DFT results

Compound & Functional & RPA energy released on O$_{2}$ uptake [eV per molecule] \\
\hline
sulvanite Cu$_{3}$NbTe$_{4}$ & the RPA on a reaction (on r²SCAN's orbitals) & 5.87 \\